Computed values

Task: estimate the r²SCAN result for the MnFeB3(010) surface (No. 63) (remark: on (010), next to B and Fe, at a higher saddle than the lowest, with the bond at 1.74 Å).
Answer: energy of the N2 dissociation transition state with the r2SCAN functional 2.360 eV

Task: estimate the r²SCAN result for the (103) surface of Re2Fe (I4/mmm) (remark: on (103), next to Fe and Re, at a higher saddle than the lowest, with the bond at 1.18 Å).
Answer: energy of the N2 dissociation transition state with the r2SCAN functional -0.14 eV